LaCuTi2O6 (space group #123) | DFT (LDA) | cell volume (10 atoms) 111.5 Å³
TaNbSb2 (space group #5) | DFT-PBE | cell volume 513.8 Å³ | number of formula units Z 6
Ge3C (space group P-3m1) | GFN1-xTB (tight binding) | cell volume (8 atoms) 148.7 Å³
SrCaLu4O8 (space group Amm2) | DFT-r2SCAN | cell volume 386.7 Å³ | number of formula units Z 2
NiAs-type PtSn (space group P63/mmc) | AM05 | cell volume (Z = 2) 79.86 Å³ | volume per atom 19.97 Å³
Li3YPt2 (space group C2/m) | DFT-r2SCAN | cell volume (24 atoms) 402.7 Å³ | volume per atom 16.78 Å³
SrAs2O6 (space group #162) | DFT-r2SCAN | cell volume (Z = 1) 112.2 Å³
Si2Te3I2 (space group #2) | r2SCAN+D4 | cell volume 535.4 Å³ | number of atoms in the cell 14
NiFe (space group Pm-3m) | EAM (force field) | cell volume 23.13 Å³ | number of atoms in the cell 2
β-ThAs2 | DFT-PBEsol | cell volume 139.8 Å³ | number of formula units Z 2
molybdite (MoO3) | r2SCAN+U | cell volume (16 atoms) 207.5 Å³
D019 Ni3Sn | DFT-r2SCAN | cell volume (Z = 2) 100.2 Å³